compound	space group	system	theory	remark	result
Zr2GeN4	Pnma	-	r2SCAN	-	density ρ 6.60 g cm⁻³; energy relative to the most stable decomposition products 237 meV atom⁻¹; cohesive energy per atom 5.94 eV atom⁻¹
TiCu2Au2	C2/m	-	r2SCAN	-	ħω_p 3.27 eV; vF,rms 3.60 ×10⁵ m/s; electrical resistivity times electron MFP 18.9 ×10⁻¹⁶ Ω m²; ωp,min 2.73 eV; max. plasma freq. 3.68 eV; ρλ product along the best axis 14.8 ×10⁻¹⁶ Ω m²
SnGe2	P-3m1	+0.5% biaxial strain in the (0001) plane	GFN1-xTB (tight binding)	-	mean atomic volume 27.2 Å^3/atom
TaV2Se2S4	P3m1	-	r²SCAN+rVV10	-	spontaneous magnetization 0.050 T; spin polarization at EF -6 %
monoclinic sodium antimony disulfide	C2/c	sulfur interstitial	HSE06	further charges may be stable	(0/2-) CTL above the VBM 1.13 eV; (0/2-) CTL below the CBM 0.45 eV
B7P2As3Sb2	R3m	-	PET-MAD-S 1.6 (machine-learned potential)	-	B0 133 GPa
CaMg2Bi2 (0001) [P-3m1]/AlGaAs2 (001) [P-4m2] [zincblende (100)] heterojunction	-	-	r²SCAN+rVV10 with HSE06 band edges	-	conduction band lineup (CaMg2Bi2 measured from AlGaAs2) -0.39 eV
Y2Zn2Se	R-3m	-	r2SCAN	-	elastic stiffness constant C11 122 GPa; elastic stiffness constant C12 62.5 GPa; elastic stiffness constant C13 52.7 GPa; elastic stiffness constant C33 106 GPa; elastic stiffness constant C44 52.8 GPa; elastic stiffness constant C14 -12.1 GPa
RbBaTiNbO6	P4mm	-	HSE06	-	calculated minimum direct band gap 2.68 eV; calculated electronic band gap Eg with SOC included 2.13 eV
LaYCr2O8	I-4m2	-	r²SCAN + SOC	-	μ₀M_spin 0.14 T
ScRhAu2	P4/mmm	ε_[110] = +3%, uniaxial	PET-MAD-S 1.6 (machine-learned potential)	-	lowest zone-center optical phonon frequency (negative if imaginary) 88.96 cm^-1
Ti2Co3Ni3	Pmmm	-	r2SCAN	-	ε2 at 0.5 eV excluding the intraband (Drude) term 29; ε2 at 0.75 eV excluding the intraband (Drude) term 24; ε2 at 1 eV excluding the intraband (Drude) term 26; ε2 at 1.25 eV excluding the intraband (Drude) term 29; ε2 at 1.5 eV excluding the intraband (Drude) term 42; ε2 at 2 eV excluding the intraband (Drude) term 54
cobalt distannide (CoSn2)	I4/mcm	-	r2SCAN	-	density ρ 9.04 g cm⁻³; energy relative to the most stable decomposition products 112 meV atom⁻¹; cohesive energy per atom 3.64 eV atom⁻¹; DOS at the Fermi level 0.29 per eV per atom
Ce5Sb3	P6_3/mcm	-	r²SCAN+rVV10	-	electronic DOS at the Fermi energy 0.58 per eV per atom
Rb2MoOF5	I4mm	-	r²SCAN+U	-	me* in the ab plane 14 m_0; electron effective mass along the c axis 11 m_0
LaPdPt2Ga2	P-3m1	-	r2SCAN	-	spectral width of the indefinite-permittivity range 0.00 eV; average interband contribution to Im(ε) in the 800–2500 nm range 41
CaLa2N	R3m	-	r²SCAN+rVV10	-	nearest-neighbour La–N distance 2.58 Å; shortest Ca–Ca bond length 3.76 Å
RbK2CeCl6	P2_1/c	-	r²SCAN+U shifted to the HSE06 gap	-	direct absorption onset at α = 1 μm⁻¹ 6.38 eV; calculated absorption edge offset above Eg 1.52 eV; direct absorption onset at α = 10 μm⁻¹ 7.98 eV; linear absorption coefficient (direct transitions, 589 nm) 0.00 per μm; ideal solar cell efficiency for a 0.5 μm thick absorber with direct absorption only 0.0 %
Pd6CuZn3	P2_1/m	-	r2SCAN	-	Vzz at the Cu nucleus 0.54 ×10²¹ V/m²; electric field gradient asymmetry η at the copper nucleus 0.50; absolute value of eQV_zz/h at the copper nucleus 2.88 MHz; highest Cu NQR frequency 1.50 MHz
Ti12PtAl3	P4/mmm	-	r2SCAN	-	shear modulus 48.5 GPa; elastic modulus (E) 128 GPa; negative ratio of transverse to axial strain 0.32; density ρ 5.37 g cm⁻³; bulk modulus of elasticity 116 GPa; universal elastic anisotropy (AU) 0.77
TiSiAs	P4/nmm	-	r2SCAN	-	average interband contribution to Im(ε) in the 800–2500 nm range 15
Sc2MgPt4In	P4/mmm	-	r2SCAN	-	450 nm reflectance 34 %; 550 nm reflectance 52 %; 633 nm reflectance 73 %; 650 nm reflectance 75 %
YCuSbO	P4/nmm	-	r2SCAN	-	ε2 at 0.5 eV excluding the intraband (Drude) term 9.5; ε2 at 0.75 eV excluding the intraband (Drude) term 8.1; ε2 at 1 eV excluding the intraband (Drude) term 4.8; ε2 at 1.25 eV excluding the intraband (Drude) term 4.1; ε2 at 1.5 eV excluding the intraband (Drude) term 4.2; ε2 at 2 eV excluding the intraband (Drude) term 1.4
LaPd2Al2	P4/nmm	-	r2SCAN	-	mean Bader effective charge QB of La 1.56 e; mean Bader effective charge QB of Pd -2.16 e; mean Bader effective charge QB of Al 1.38 e